First-principles data

According to r2SCAN meta-GGA, NiY2N2 (No. 139) has a volume of the conventional unit cell (Z = 2) of 142.7 Å³ and a volume per atom of 14.27 Å³.
According to HSEsol, ZnMg2P2 (No. 8) has a cell volume V of 542.1 Å³ and a number of atoms in the cell of 30.
At the r2SCAN meta-GGA level, SnInAgHf (No. 47) shows a unit-cell volume (Z = 1) of 82.86 Å³.
At the r2SCAN meta-GGA level, Li2Mn3Ga2Te8 (F222) shows a conventional cell volume (60 atoms) of 1861 Å³.
According to r2SCAN meta-GGA, Rh2YB2 (No. 139) has a unit cell volume (10 atoms) of 137.3 Å³.
At the PET-MAD-S 1.6 (machine-learned potential) level, InGa2AlSb4 (R3m) shows a unit cell volume (hexagonal axes) of 733.7 Å³ and a number of formula units Z of 3.
According to r2SCAN+rVV10, InTlSiF6 (No. 156) has a volume of the unit cell of 133.9 Å³ and a number of formula units Z of 1.
At the r2SCAN+rVV10 level, antifluorite Rb2S shows a unit-cell volume (Z = 4) of 457.8 Å³.